Calculations on SrBi2ZrO6 in R-3 with DFT-r2SCAN yield a lowest zone-centre optic mode frequency (negative when imaginary) of 65.75 cm^-1, a direction-averaged optical dielectric constant of 4.715, a long-wavelength refractive index n∞ averaged over polarisation directions of 2.171 and an optical birefringence (extraordinary minus ordinary) of -0.008.

With DFT-HSE06, we obtain for ScZrZn2 in Fm-3m a lowest zone-centre optic mode frequency (negative when imaginary) of 142.6 cm^-1.

Calculations on InGa6P7 in R3m (at 6 GPa) with DFT-PBEsol yield a lowest zone-centre optic mode frequency (negative when imaginary) of 37.48 cm^-1.

Calculations on Mn₅Fe in P6̄2m (shear strain of +3.38% between the [112̄0] and [11̄00] directions) with DFT-r2SCAN yield a lowest zone-centre optic mode frequency (negative when imaginary) of -105.8 cm^-1.

With DFT-PBEsol, we obtain for HfAuAgZn in F4̄3m (at the lattice parameters of HfAuCuZn) a lowest zone-centre optic mode frequency (negative when imaginary) of 122.8 cm^-1.

With PET-OMat-S (machine-learned potential), we obtain for ZrPtGe in P6₃mc a lowest zone-centre optic mode frequency (negative when imaginary) of 76.19 cm^-1.

Calculations on RbIr₂As₂ in I4/mmm with DFT-PBEsol yield a lowest zone-centre optic mode frequency (negative when imaginary) of 72.79 cm^-1.

With DFT-PBEsol, we obtain for AlB₂N₃ in Imm2 (4 GPa) a lowest zone-centre optic mode frequency (negative when imaginary) of 349.0 cm^-1, an isotropic average of the lattice thermal conductivity tensor at room temperature of 170.7 W/m·K and a κl,avg (300 K, no isotope scattering) of 181.2 W/m·K.

Calculations on PtCo₂Cu₃ in P6̄m2 with MACE-MPA-0 (machine-learned potential) yield a lowest zone-centre optic mode frequency (negative when imaginary) of 42.54 cm^-1.

With DFT-HSE06, we obtain for InSnSb in P6₃mc a lowest zone-centre optic mode frequency (negative when imaginary) of 45.11 cm^-1.

Calculations on NbWMoC₃ in Amm2 with DFT-PBEsol yield a lowest zone-centre optic mode frequency (negative when imaginary) of 142.2 cm^-1, an electron-phonon coupling constant λ of 0.460 and an electron mean free path (EMFP) at room temperature of 5.383 nm.

Calculations on Ca2Zn3CdSe2Te4 in C2 with PET-OMat-S (machine-learned potential) yield a lowest zone-centre optic mode frequency (negative when imaginary) of 24.05 cm^-1.

With DFT-r2SCAN, we obtain for Cd2Mg3S2Te3 in R3m (-1% biaxial strain in the (0001) plane) a lowest zone-centre optic mode frequency (negative when imaginary) of 23.36 cm^-1.

Calculations on In₃GaAlN₅ in R3m (-1.5% (101̄0) biaxial strain) with DFT-PBEsol yield a lowest zone-centre optic mode frequency (negative when imaginary) of 54.33 cm^-1.

Calculations on Cd₃Zn₂SeSTe₃ in Cm with PET-MAD-S 1.6 (machine-learned potential) yield a lowest zone-centre optic mode frequency (negative when imaginary) of 33.79 cm^-1.

Calculations on In₂S in Cmcm with DFT-r2SCAN yield a lowest zone-centre optic mode frequency (negative when imaginary) of -37.63 cm^-1.

With DFT-HSE06, we obtain for PbSb₂O₆ in C2/m (at the lattice parameters of PbV₂O₆) a lowest zone-centre optic mode frequency (negative when imaginary) of 51.06 cm^-1.

With DFT-r2SCAN, we obtain for Cd₃HgSeTe₃ in R3m a lowest zone-centre optic mode frequency (negative when imaginary) of 19.58 cm^-1.

With LDA+SOC, we obtain for Sr₂PtH₄ in I4/mmm (-2% (001) biaxial strain) a lowest zone-centre optic mode frequency (negative when imaginary) of 95.87 cm^-1.

Calculations on LaScGa₂ in P4/mmm (uniaxial [001] strain of +1%) with DFT-r2SCAN yield a lowest zone-centre optic mode frequency (negative when imaginary) of 82.66 cm^-1.

Calculations on MgRuGa in I4mm with HISS yield a lowest zone-centre optic mode frequency (negative when imaginary) of 166.2 cm^-1.

With DFT (LDA), we obtain for Ti₄N in Cmmm a lowest zone-centre optic mode frequency (negative when imaginary) of 62.68 cm^-1.

With MACE-MPA-0 (machine-learned potential), we obtain for WOs₂Ni in P4/mmm a lowest zone-centre optic mode frequency (negative when imaginary) of 100.1 cm^-1.

Calculations on Sr2PdPtSn6 in Amm2 with DFT-PBEsol yield a lowest zone-centre optic mode frequency (negative when imaginary) of 42.22 cm^-1.